Simulation summary

| Crystal | Space group | Case | Theory | Result | experiment |
|---|---|---|---|---|---|
| OsGa2Ge | P42/mnm | - | r²SCAN | crystal density 9.34 g/cm3; E_coh per atom 4.45 eV/atom; D(EF) 0.399 per eV per atom | - |
| TiWO₂(PO₄)₂ | #7 | - | r²SCAN | high-frequency dielectric constant ε∞ (r2SCAN) 4.02 | - |
| In₂AlN₃ | #156 | - | GGA-PBEsol | calculated energy gap 0.30 eV | - |
| CsPdF₃ | #221 | transition: Néel | r²SCAN linear response, mean field | Néel temperature in the mean-field approximation (linear response) 990 K | - |
| NaZnHCl₂ | #47 | at 5 GPa | HSE06@PBE | calculated Eg (direct) 4.799 eV | - |
| SiPCl | #164 | - | r²SCAN+rVV10 | net magnetization 0.00 μB/atom | - |
| CuIn2Se3I | Cm | - | HSE06+D3 | net magnetization 0.00 μB/atom | - |
| NiAs-type nickel(II) telluride | #194 | - | GGA-PBEsol | θD from the mean sound velocity 271.7 K | - |
| thallium(III) fluoride (TlF₃) | #167 | - | r²SCAN | crystal density 6.91 g/cm3 | TlF3 (orthorhombic, Pnma): density = 8.65 g/cm³ |
| Li₄Sm₃Ge₄ | #71 | - | GGA-PBE | crystal density 5.88 g/cm3; energy relative to the most stable decomposition products -10 meV/atom; D(EF) 0.25 per eV per atom | - |
| Hg2InNbF6 | R3 | - | r²SCAN+rVV10 | minimum ħω_p over polarizations 0.23 eV; planar-surface αs 54 %; plasmonic quality factor −ε1/ε2 at 633 nm 1.16; reflectance (633 nm) 54 % | - |
| Mg2CdAs2 | P3m1 | - | HSE | calculated energy gap 0.94 eV | - |